Simulation summary

HfN (100)/SrHg (100) interface by r2SCAN+rVV10 → work of separation 1.60 J/m², shortest distance across 2.85 Å, contact potential -1.09 eV
HfC (001) covered by Al (111) by r2SCAN+rVV10 → work of separation 2.12 J/m², work of adhesion (at most twice the metal's surface energy) 2.06 J/m², contact angle 0 degrees, spacing 2.33 Å